First-principles data

Within r2SCAN meta-GGA, ScTaC (Pmmn) is found to have a ΔH_f of -0.63 eV per atom. Within r2SCAN meta-GGA, Mg2Sr (Fd-3m) (remark: doubtful) is found to have a DOS within ~0.2 eV of E_F of 0.750 states/eV per atom. Within B3LYP, KNaMg2Ge4O10F2 (C2/m) (keeping the KNaMg2Si4O10F2 lattice) is found to have a calculated energy gap of 5.81 eV. Mobile electrons in collinsite (Ca2Mg(PO4)2·2H2O) was studied in r2SCAN with spin–orbit coupling, where its 600 K Seebeck coefficient when doped to 1e+18 carriers per cubic centimeter equals -492 μV K⁻¹, its 600 K Seebeck coefficient when doped to 1e+19 carriers per cubic centimeter equals -297 μV K⁻¹ and its 600 K Seebeck coefficient when doped to 1e+20 carriers per cubic centimeter equals -123 μV K⁻¹. Ti2Co3RhIn2 (P4/nmm) was studied in r2SCAN meta-GGA, where its ΔH_f equals -0.39 eV per atom. Cu2CdSnS2Se2 (Fmm2) (on the lattice of Cu2CdGeS2Se2) was studied in r2SCAN meta-GGA, where its average nearest-neighbour interatomic distance equals 2.335 Å and its mean bond length between the Sn site and its 4 nearest neighbours equals 2.468 Å. Within r2SCAN meta-GGA, Mg14CrSn (Amm2) is found to have a largest local spin moment inside an integration sphere of 4.08 μ_B. Within r2SCAN meta-GGA, Sc6RhCu2 (Immm) is found to have an intraband plasma frequency of 1.86 eV, an RMS Fermi velocity of 1.88 ×10⁵ m/s, a resistivity–mean free path product (ρλ) of 29.2 ×10⁻¹⁶ Ω m², a minimum unscreened plasma frequency of 1.67 eV, a maximum Drude plasma frequency of 1.99 eV and a resistivity–mean free path product along the best axis of 25.0 ×10⁻¹⁶ Ω m². Within r2SCAN+rVV10, Al2SeS2 (I41md) (calculated at 300 K) is found to have a phonon thermal conductivity of 5.0 W m-1 K-1, a lattice contribution to thermal conductivity in the isotopically pure limit of 5.1 W m-1 K-1, a phonon thermal conductivity for a grain size of 100 nm of 2.7 W m-1 K-1, a phononic thermal diffusivity of 3.4 mm²/s, a volumetric heat capacity at constant volume of 1.47 MJ/(m³ K) and a heat-capacity-weighted anharmonic linewidth (% of frequency) of 1.1. Li3Nd2(BO3)3 (P21/c) was studied in r2SCAN meta-GGA, where its C46 equals -4.3 GPa. Within r2SCAN+rVV10, GeAs2S5 (P63/mmc) is found to have a volume of 20.1 Å³ per atom. Within GGA-PBEsol, PbGe3O8 (C2/m) (keeping the SnGe3O8 lattice) is found to have a calculated energy gap of 0.76 eV. Within GGA-PBEsol, Sc8B2N2Se3S (C2/m) is found to have a volume of 15.8 Å³ per atom. Within r2SCAN meta-GGA, Pr3Ni (Pnma) is found to have a Bader partial charge averaged over Pr sites of 0.59 e and a Bader partial charge averaged over Ni sites of -1.77 e. Within r2SCAN meta-GGA, BaAg12 (I4/mmm) is found to have an ε_2^inter(3 eV) of 2.2 and an ε_2^inter(5 eV) of 5.0. Within r2SCAN with HSE06 band edges, a vacant oxygen site (VO) in CdZnO2 (Pna21) (Wyck. 4a, frac. coords. 0.06 0.61 0.36, most defect-favoring growth limit) (remark: further charges may be stable) is found to have a defect formation energy E^f for a mid-gap Fermi level of -0.23 eV. A neutral vacant sulfur site (VS) in Ac2SH4 (R-3m) (49-site supercell) was studied in GGA-PBEsol, where its avg. 1NN radial relaxation around the defect (+ outward, − inward) equals -0.034 Å and its maximum host-atom displacement Δr_max equals 0.092 Å. Mn2FeGe5 (P-4n2) was studied in r2SCAN meta-GGA, where its spin polarization at the Fermi level equals -51 %. Within r2SCAN meta-GGA, Nb6Cu3Ag (Amm2) is found to have a largest Ag–ligand distance in the first coordination shell of 3.316 Å. RuOF2 (P21) was studied in r2SCAN meta-GGA, where its electron density-of-states effective mass equals 2.2 mₑ, its effective density of states for electrons at room temperature equals 8.3e+19 cm⁻³, its CB1–CB2 separation within the CBM spin channel equals 0.24 eV, its hole effective mass equals 4.5 mₑ, its m_h* (DOS) equals 8.7 mₑ and its valence band effective density of states N_v at room temperature equals 6.4e+20 cm⁻³. SrCaAuBi (F-43m) was studied in r2SCAN+rVV10, where its specific isochoric heat capacity c_v at T = 298 K equals 0.183 J g⁻¹ K⁻¹. A copper substitutional on iron (CuFe) (next to 6 Ga and 3 U) in U3Fe2PtGa3 (P3) (1 of 6 replaced) was studied in r2SCAN meta-GGA (remark: doubtful), where its DOS within ~0.4 eV of E_F equals 1.060 states/eV per atom, its spin polarization near E_F equals 20.92 %, its net magnetic moment of the simulation cell (spin only) equals 4.502 μ_B and its largest on-site spin moment equals 2.104 μ_B. LaCo2Sn2B (P4/mmm) was studied in r2SCAN meta-GGA, where its DOS within ~0.2 eV of E_F equals 0.375 states/eV per atom, its spin polarization near E_F equals 25.13 % and its largest on-site spin moment equals 1.068 μ_B. Within r2SCAN+rVV10, YSi(111)/Bi2TeO5(100), coincidence cell 2 (remark: this method failed a lab check: work of separation) is found to have an interface separation energy of 1.55 J/m2. YPtGa5 (P4/mmm) was studied in r2SCAN meta-GGA (remark: metallic, and in good metals electrons carry most of the heat), where its bulk-to-shear modulus ratio equals 2.17, its v_l equals 4.29 km s⁻¹, its transverse elastic wave velocity v_t equals 2.29 km s⁻¹, its average elastic wave velocity v_m equals 2.56 km s⁻¹, its Θ_D equals 289 K and its minimum lattice thermal conductivity κ_min equals 0.71 W m-1 K-1. Within r2SCAN meta-GGA, disodium hexafluorotitanate (Na2TiF6) (P321) is found to have an optical dielectric constant of 2.06, an ionic dielectric constant ε_ion of 3.67, a real part of the refractive index of 1.44, a birefringence Δn of 0.012, a sub-bandgap reflectance of 0.032 and an electronic contribution to the polarizability of 7.68 Å³ per formula unit. Experimentally, it has a refractive index of 1.412 (hexagonal, at 589 nm, along c). Within r2SCAN meta-GGA, Y2Ge3N4 (P21) is found to have a magnetic moment of 0.00 Bohr magnetons per atom. Within r2SCAN meta-GGA, β-gold monoselenide is found to have a partial DOS of Au 5d states at E_F per eV and Au atom of 0.094 and a partial DOS of Se 4p states at E_F per eV and Se atom of 0.089. The (0 1 0) facet of OsBiSe (P21/c) (12.8 Å thick film) was studied in HSE06 hybrid DFT, where its calculated energy gap equals 0.40 eV. GeSi2 (Imma) (at a pressure of 4 GPa) was studied in GFN1-xTB (tight binding), where its calculated minimum direct band gap equals 0.594 eV. NiAu2CuSn2 (Immm) (at a pressure of 16 GPa) was studied in HSE06 hybrid DFT, where its volume equals 15.9 Å³ per atom. Within r2SCAN with HSE06 band edges, a sulfur substitutional on phosphorus (SP) in KSi2P3 (C2/c) (Wyckoff position 8f (0.17, 0.06, 0.94), at the chemical potential limit most favorable to the defect) (remark: further charges may be stable) is found to have a defect formation energy E^f for a mid-gap Fermi level of 0.10 eV.